Calculated properties

compound & theory & remark & result \\
\hline
Sc(0001) on YF3(001) & r2SCAN+rVV10 with HSE06 band edges & - & electron injection barrier 2.68 eV \\
P6/mmm YSi2(11-20) on Fm-3m RaF2(111) & r2SCAN+rVV10 with HSE06 band edges & this method failed a lab check: a barrier's change between two metals on one substrate & electron injection barrier 2.20 eV; hole injection barrier 5.60 eV \\
Cd on BP(110) & r2SCAN with HSE06 band edges & this method failed a lab check: a barrier's change between two contacts on one III–V crystal; this method failed a lab check: a barrier's change between two nitrides or other such compounds on Si or Ge & electron injection barrier 1.30 eV; hole injection barrier 0.65 eV \\
cubic DyNiSb(110) contacted by tetragonal In(001) & r2SCAN+rVV10 with HSE06 band edges & this method failed a lab check: a barrier's change between two metals on one substrate; 4f levels left out & electron injection barrier 0.153 eV; hole injection barrier 0.278 eV \\
RhO2 contact on Ge(111) & r2SCAN with HSE06 band edges & this method failed its lab check & electron injection barrier 0.31 eV; hole injection barrier 0.34 eV \\
monolayer TiS3 on NbSe2 & r2SCAN+rVV10 with HSE06 band edges & this method failed a lab check: a barrier's change between two contacts, against spectra & electron injection barrier 0.88 eV; hole injection barrier 0.236 eV \\
orthorhombic Al4CO4(110) contacted by hexagonal Ti3AlC2(0001) & r2SCAN+rVV10 with HSE06 band edges & this method failed a lab check: a barrier's change between two metals on one substrate & electron injection barrier 1.75 eV; hole injection barrier 3.46 eV \\
cubic CdSe(110) contacted by tetragonal In(101) & r2SCAN+rVV10 with HSE06 band edges & this method failed a lab check: a barrier's change between two metals on one substrate & electron injection barrier 0.0835 eV; hole injection barrier 1.31 eV \\